Simulation summary

When Al_Si-Ge_Si in β-Si3N4 is calculated with HSE06 (remark: Al_Si–Ge_Si(-3) has rearranged away from the named sites; some electrons of Al_Si–Ge_Si(-3) may be the host's own), the trap level Et − Ev (-/3-) is 5.06 eV and the trap depth Ec − Et (-/3-) is 0.72 eV.
When K on Ba's site in Ba2ZnMoO6 (Fm-3m) is calculated with DD-RSH-CAM, the trap level Et − Ev (+/0) is 1.41 eV, the donor ionization energy (+/0) is 3.09 eV, the acceptor ionization energy (0/-) is 1.68 eV and the trap depth Ec − Et (0/-) is 2.83 eV.